Computed values

Task: estimate the r2SCAN result for Al3FeSi2 (space group I4cm).
Answer: D(EF) 0.19 per eV per atom

Q: What does r2SCAN give for Sc6IrGa3 (space group P21/m)?
A: The D(EF) is 0.50 per eV per atom.

Task: estimate the r2SCAN result for Ag2Au2Sn (space group P4/mbm).
Answer: D(EF) 0.29 per eV per atom

Task: estimate the r2SCAN result for Zn11CuZr (space group C2/m).
Answer: D(EF) 0.19 per eV per atom

Q: What does r2SCAN give for CuTiZr4 (space group P4/mmm)?
A: The D(EF) is 0.96 per eV per atom.

Q: What does r2SCAN give for Ga4Ag3MgLa2 (space group P-4m2)?
A: The D(EF) is 0.49 per eV per atom.

Task: estimate the r2SCAN+U result for Mn3SbO8 (space group P63mc).
Answer: D(EF) 0.22 per eV per atom

Task: estimate the r2SCAN result for Mn3GaC (space group Pm-3m).
Answer: D(EF) 0.46 per eV per atom

Q: What does r2SCAN give for SrOsO4 (space group Pbcm)?
A: The D(EF) is 0.21 per eV per atom.

Task: estimate the r2SCAN result for Zn8Rh4Mg (space group I4/mmm).
Answer: D(EF) 0.29 per eV per atom

Task: estimate the r2SCAN+rVV10 result for GaMnSrP (space group P4/nmm).
Answer: D(EF) 0.43 per eV per atom

Q: What does r2SCAN give for Sn2Ag4La3 (space group C2/m)?
A: The D(EF) is 0.28 per eV per atom.

Task: estimate the r2SCAN+rVV10 result for ordered AuTe0.5S0.5 (space group Cm).
Answer: D(EF) 0.081 per eV per atom

Q: What does r2SCAN give for Sc3Pt3Zn (space group Cmcm)?
A: The D(EF) is 0.64 per eV per atom.

Q: What does r2SCAN give for GaZn2SrSi (space group I4mm)?
A: The D(EF) is 0.23 per eV per atom.

Task: estimate the r2SCAN result for AgPt2Ca8 (space group Cm).
Answer: D(EF) 0.72 per eV per atom

Q: What does r2SCAN give for PuPd2GeSi (space group I4mm)?
A: The D(EF) is 0.85 per eV per atom.

Q: What does r2SCAN give for GaAu5Ag4 (space group P-1)?
A: The D(EF) is 0.27 per eV per atom.

Task: estimate the r2SCAN result for PrCo2Ge2 (space group I4/mmm).
Answer: D(EF) 0.56 per eV per atom

Task: estimate the r2SCAN result for Rh7Y4P6 (space group Im-3m).
Answer: D(EF) 0.40 per eV per atom

Q: What does r2SCAN give for Pd4Ca2GeP3 (space group P-4m2)?
A: The D(EF) is 0.50 per eV per atom.

Task: estimate the r2SCAN result for Al3Ga2Zn2 (space group C2/m).
Answer: D(EF) 0.34 per eV per atom

Task: estimate the r2SCAN+rVV10 result for AuAsTe (space group P-1).
Answer: D(EF) 0.33 per eV per atom

Task: estimate the r2SCAN result for Mg2TaNbN4 (space group P2/m).
Answer: D(EF) 0.28 per eV per atom